Calculated properties

Rb2Cd2SnTe4 (C2/m) by PBEsol -> cell volume V (18 atoms) 632.8 Å³
TaW (Cmmm) by MACE-MPA-0 (machine-learned potential) -> cell volume V (4 atoms) 67.95 Å³, volume per atom 16.99 Å³
β-CaAlF5 by r2SCAN -> cell volume V 360.4 Å³, number of atoms in the cell 28, volume per atom 12.87 Å³
MoCoB (Pnma) by LAK -> cell volume V (Z = 4) 124.6 Å³
high quartz (SiO2) by PBE -> cell volume V 125.8 Å³, number of formula units Z 3, volume per atom 13.98 Å³
CsAs2F7 (C2/m) by r2SCAN -> cell volume V 368.6 Å³, number of formula units Z 2, volume per atom 18.43 Å³
Au3Zn2Sn (P-3m1) by r2SCAN -> cell volume V (Z = 1) 111.6 Å³, volume per atom 18.60 Å³
AuCuAl (F-43m) by r2SCAN -> cell volume V 198.5 Å³, number of atoms in the cell 12